Calculated properties

rhombohedral Be2BVO6 [#146] was studied in PET-OMat-S (machine-learned potential), where its unit cell volume (hexagonal axes) equals 284.8 Å³ and its number of formula units Z equals 3.

W3Mn20C6 [R-3m] was studied in r2SCAN, where its unit cell volume (hexagonal axes) equals 937.9 Å³ and its number of atoms in the cell equals 87.

Within HSE06+D3, monoclinic Ge2H8NO2P [#14] is found to have a unit cell volume (Z = 4) of 691.8 Å³ and a volume per atom of 12.35 Å³.

orthorhombic V3GaC [#63] was studied in r2SCAN, where its unit cell volume equals 239.8 Å³ and its number of formula units Z equals 4.

SrMgO2 [Pnma] was studied in PBEsol (remark: doubtful: this method may have relaxed the cell to another structure than the given one), where its unit cell volume equals 211.1 Å³ and its number of atoms in the cell equals 16.

cubic CoGe2 [#225] was studied in r2SCAN, where its unit cell volume equals 175.8 Å³ and its number of atoms in the cell equals 12.

Within PET-OMat-S (machine-learned potential), orthorhombic SnGeO4 [#65] is found to have a unit cell volume of 134.0 Å³ and a number of atoms in the cell of 12.

NaBiSe2 [Imma] was studied in PBE, where its unit cell volume (32 atoms) equals 861.7 Å³ and its volume per atom equals 26.93 Å³.

Within r2SCAN, tetragonal Y2Rh2Au [#127] is found to have a unit cell volume of 201.3 Å³ and a number of formula units Z of 2.

orthorhombic Mg2PdO4 [#65] was studied in WC, where its unit cell volume equals 154.8 Å³, its number of atoms in the cell equals 14 and its volume per atom equals 11.06 Å³.

triclinic CsTa2WTeSe3S2 [#1] was studied in r2SCAN, where its unit cell volume equals 283.0 Å³, its number of formula units Z equals 1 and its volume per atom equals 28.30 Å³.

Within PBEsol, monoclinic Sc2VPd3 [#10] is found to have a unit cell volume of 98.37 Å³ and a number of formula units Z of 1.

cubic Rh3Ir [#221] was studied in LDA, where its unit cell volume equals 53.69 Å³ and its number of atoms in the cell equals 4.

Within HSE06, orthorhombic NaGe2N3 [#36] is found to have a unit cell volume (24 atoms) of 291.6 Å³.

Within r2SCAN, rhombohedral Sr3RuO6 [#148] is found to have a unit cell volume (hexagonal axes) of 945.6 Å³, a number of formula units Z of 6 and a volume per atom of 15.76 Å³.

Within HSE06+D3, SbSI [Pnma] is found to have a unit cell volume of 333.4 Å³ and a number of formula units Z of 4.

Within r²SCAN+rVV10, rhombohedral ScAl(BO3)2 [#148] is found to have a unit cell volume (hexagonal axes) of 265.5 Å³ and a number of formula units Z of 3.

Within PBEsol, Li3Sc5W12Si16 [P1] is found to have a unit cell volume of 543.2 Å³ and a number of formula units Z of 1.

Zr2Zn3Al3 [Pmmm] was studied in PBEsol, where its unit cell volume (8 atoms) equals 130.8 Å³.

Within optB88-vdW, orthorhombic SrPdSb [#63] is found to have a unit cell volume of 336.2 Å³, a number of atoms in the cell of 12 and a volume per atom of 28.02 Å³.

Within PBE+U, monoclinic CuCrO3 [#9] is found to have a unit cell volume of 433.2 Å³, a number of atoms in the cell of 40 and a volume per atom of 10.83 Å³.

Within r2SCAN, orthorhombic In3Ga2AlSb6 [#21] is found to have a unit cell volume of 768.5 Å³ and a number of formula units Z of 2.

Within LDA, tetragonal MgAg2GeSe4 [#121] is found to have a unit cell volume of 396.3 Å³, a number of formula units Z of 2 and a volume per atom of 24.77 Å³.

Within SevenNet-l3i5+D3(BJ) (machine-learned potential), PbSi5C6 [P31m] is found to have a unit cell volume (12 atoms) of 134.1 Å³.

Within HSE06, tetragonal In2SbSe [#123] is found to have a unit cell volume (4 atoms) of 105.6 Å³.

Within PBE+U, BaMn2As2O8 [R-3] is found to have a unit cell volume (hexagonal axes) of 558.1 Å³, a number of formula units Z of 3 and a volume per atom of 14.31 Å³.

tetragonal Ba2CuOsO6 [#139] was studied in r²SCANh, where its unit cell volume (20 atoms) equals 264.2 Å³.

cubic CoAg3 [#221] was studied in PBEsol, where its unit cell volume (Z = 1) equals 61.17 Å³ and its volume per atom equals 15.29 Å³.

Within r²SCAN+U, triclinic Lu24Cu7FeO48 [#2] is found to have a unit cell volume of 976.8 Å³, a number of formula units Z of 1 and a volume per atom of 12.21 Å³.

double perovskite Cs2AgInBr6 [Fm-3m] was studied in optB88-vdW, where its unit cell volume equals 1383 Å³ and its number of formula units Z equals 4.

trigonal NiAuIn2 [#164] was studied in PBEsol, where its unit cell volume (4 atoms) equals 77.23 Å³.

monoclinic CuIrO3 [#10] was studied in r2SCAN, where its unit cell volume (10 atoms) equals 109.3 Å³ and its volume per atom equals 10.93 Å³.